First-principles data

compound; symmetry; system; method; result
Na3AuO2; P42/mnm; -; r2SCAN; "bulk over shear modulus 2.60; longitudinal sound speed 3.81 km/s; transverse sound speed 1.92 km/s; mean sound speed 2.15 km/s; Debye temperature 246 K; minimum lattice thermal conductivity 0.63 W/(m K)"
Sc3Cu(010) slab; Pnma; thickness t = 13.0 Å; r2SCAN+D3(BJ)-ATM; work function 3.21 eV